| Crystal | Space group | Method | EFG tensor eigenvalue V_zz for Ba [×10²¹ V/m²] | Barium electric field gradient (EFG) asymmetry parameter | Size of the Ba NMR quadrupolar coupling C_Q [MHz] | Maximum barium nuclear quadrupole resonance (NQR) frequency [MHz] | EFG tensor eigenvalue V_zz for Ge [×10²¹ V/m²] | Germanium electric field gradient (EFG) asymmetry parameter |
|---|---|---|---|---|---|---|---|---|
| BaPtGe | P2_13, no. 198 | r2SCAN | -4.32 | 0.00 | 24.7 | 12.3 | 9.82 | 0.00 |